{"formula": "PtIn2", "sg": "Fm-3m, cubic", "xc": "PBEsol", "cell volume V (12 atoms) [Å³]": 258.6}
{"formula": "SrIn6Ga2", "sg": "P4/mmm, tetragonal", "xc": "r2SCAN", "cell volume V (Z = 1) [Å³]": 230.2}
{"formula": "Dy4Bi2S9", "sg": "Pnma, orthorhombic", "xc": "r2SCAN", "cell volume V (Z = 4) [Å³]": 1344}
{"formula": "Sr3VPO8", "sg": "R3m", "xc": "r²SCAN+D3(BJ)-ATM", "cell volume V (hexagonal axes) [Å³]": 519.1, "number of atoms in the cell": 39}
{"formula": "MgPd8Sn2", "sg": "Immm", "xc": "r2SCAN", "cell volume V (Z = 2) [Å³]": 362.8}
{"formula": "Ag2CaNI", "sg": "P4/mmm", "xc": "PBE", "cell volume V [Å³]": 103.9, "number of formula units Z": 1, "volume per atom [Å³]": 20.78}
{"formula": "Ho2Ni2Pb", "sg": "Cmmm, orthorhombic", "xc": "r2SCAN", "cell volume V [Å³]": 202.6, "number of formula units Z": 2}
{"formula": "BaHfS3", "sg": "R-3c", "xc": "r2SCAN", "cell volume V (hexagonal axes) [Å³]": 740.7, "number of atoms in the cell": 30}
{"formula": "W3Ru", "sg": "Pm-3n, cubic", "xc": "LDA", "cell volume V (Z = 2) [Å³]": 119.9, "volume per atom [Å³]": 14.99}
{"formula": "VWB4", "sg": "Pmmm, orthorhombic", "xc": "r2SCAN", "cell volume V [Å³]": 49.65, "number of formula units Z": 1}
{"formula": "CuPtF6", "sg": "P-31c", "xc": "SevenNet-0 (machine-learned potential)", "cell volume V (Z = 2) [Å³]": 204.2}
{"formula": "CoNi4Al5", "sg": "P3m1, trigonal", "xc": "PBEsol", "cell volume V (Z = 1) [Å³]": 124.9}
{"formula": "RhBe2", "sg": "I4/mmm, tetragonal", "xc": "r2SCAN", "cell volume V (6 atoms) [Å³]": 59.16, "volume per atom [Å³]": 9.860}
{"formula": "Sr2CaMg3", "sg": "P4/mmm", "xc": "r²SCAN+rVV10", "cell volume V (Z = 1) [Å³]": 208.2, "volume per atom [Å³]": 34.69}
{"formula": "CdSnAsSb", "sg": "R3m, rhombohedral", "xc": "PBEsol+D3(BJ)", "cell volume V (hexagonal axes) [Å³]": 358.7, "number of atoms in the cell": 12}
{"formula": "MoNbN2", "sg": "R-3m, rhombohedral", "xc": "PBE", "cell volume V (hexagonal axes, Z = 3) [Å³]": 125.9}
{"formula": "post-perovskite NaCoF3", "xc": "r²SCAN+U", "cell volume V [Å³]": 227.8, "number of formula units Z": 4}
{"formula": "Cs2TaCl4I2", "sg": "I4/mmm, tetragonal", "xc": "optB88-vdW", "cell volume V (Z = 2) [Å³]": 611.1, "volume per atom [Å³]": 33.95}
{"formula": "In2BiSb", "sg": "P-4m2", "xc": "LDA", "cell volume V [Å³]": 141.2, "number of atoms in the cell": 4}
{"formula": "UFeAl", "sg": "P-62m, hexagonal", "xc": "PBEsol", "cell volume V (Z = 3) [Å³]": 141.7, "volume per atom [Å³]": 15.75}
{"formula": "HCdOF", "sg": "Pmn21, orthorhombic", "xc": "PBEsol", "cell volume V (Z = 2) [Å³]": 91.54}
{"formula": "RbYTlInI6", "sg": "R3, rhombohedral", "xc": "PET-MAD-S 1.6 (machine-learned potential)", "cell volume V (hexagonal axes, Z = 3) [Å³]": 1455, "volume per atom [Å³]": 48.49}
{"formula": "SrAg2SiS4", "sg": "I222, orthorhombic", "xc": "optB88-vdW", "cell volume V [Å³]": 358.7, "number of formula units Z": 2, "volume per atom [Å³]": 22.42}
{"formula": "BaZrIr", "sg": "P4/nmm", "xc": "r²SCAN+SOC", "cell volume V (Z = 2) [Å³]": 169.2}